Simulation summary

Y3Bi2Te (space group P-3m1) by r2SCAN+rVV10 => D(E_F) with spin-orbit interaction 0.31 per eV per atom
cuprosklodowskite (CuU₂Si₂O₁₀(OH)₂·6H₂O) by r2SCAN shifted to the HSE06 gap => refractive index n at 3° from [010] (λ = 589 nm) 1.65, index of refraction at 589 nm approximately perpendicular to the bc-plane 1.66, refractive index at 589 nm at 23° to the c axis 1.72
Sn₂Ag₃AuIn₂Bi₂ (space group P3m1, trigonal) by r2SCAN meta-GGA => heat of formation 0.1 eV per atom
Ca₃Ga₄Al₂(010) slab (space group C2/m, monoclinic), 8.8 Å thick by HSE06 hybrid DFT => computed VBM–CBM gap 0.0 eV
La₂ZnIn₃ (space group Fmmm, orthorhombic) by r2SCAN meta-GGA => interband imaginary permittivity ε″ at 3 eV 12, interband imaginary permittivity ε″ at 5 eV 8.7
Tl3La2CeSe6 (space group C2/m) by r2SCAN+rVV10 => n-type DOS effective mass 9.6 m_e, conduction-band effective DOS at 300 K 7.5e+20 per cm³, gap to the next-higher conduction band in the same spin channel 0.00 eV, E_CBM(opposite spin) − E_CBM 0.30 eV, hole DOS effective mass 20 m_e, 300 K effective density of valence-band states N_V 2.2e+21 per cm³
Co₄Al₃Si (space group P4/mmm, tetragonal) by r2SCAN meta-GGA => near-Fermi-level density of states (DOS, window half-width ≈ 0.2 eV) 0.306 states/eV per atom, near-E_F spin polarization 56.66 %, maximum local spin moment 0.724 Bohr magnetons
Zn₂Ni₃O₈ (space group C2/m, monoclinic) by r2SCAN+U shifted to the HSE06 gap => computed absorption edge offset above E_g 0.31 eV, threshold energy for direct absorption of 10 per micrometer 2.76 eV, direct absorption coefficient at 589 nm 0.00 per μm, ideal solar cell efficiency for a 0.5 μm thick absorber with direct absorption only 11.2 %
C₁₅H₁₇ClN₂O (space group P-1, triclinic) by r2SCAN+rVV10 => ΔE_hull 143 meV atom⁻¹, cohesive energy per atom 4.87 eV per atom, crystal density 1.42 g/cc
ZrTaNbSi₆ (space group P2, monoclinic) by DFT (PBEsol) => heat of formation -0.6 eV per atom
Ca₆Zn₂N (space group Fm-3m, cubic) by r2SCAN meta-GGA => μ_0M 0.040 T, spin polarization P at the Fermi energy 9 %
MnTi₆S₁₂ (space group C2/m, monoclinic) by r2SCAN meta-GGA => site-projected magnetic moment of Mn 4.12 Bohr magnetons
Zr₆As₂N (space group C2/m, monoclinic) by r2SCAN meta-GGA => shear modulus 73.1 GPa, E-modulus 187 GPa, Poisson's ratio 0.28, crystal density 7.05 g/cc, bulk modulus of elasticity 141 GPa, universal anisotropy index A^U 0.27
NbFeSb half-Heusler by rev-vdW-DF2 => C33 320 GPa, C44 66.1 GPa, C66 66.1 GPa
Li₂MnGeCl₆ (space group R3, rhombohedral) by r2SCAN+U => mean atomic volume 21 A^3/atom
NaSbO₃–PbHf₀.₂₅Ge₀.₇₅O₃ heterointerface grown on NdGaO₃(001) by a dielectric-dependent hybrid + SOC (remark: this method failed a lab check: barrier for electrons) => conduction-band edge of the second layer above that of the first layer 1.21 eV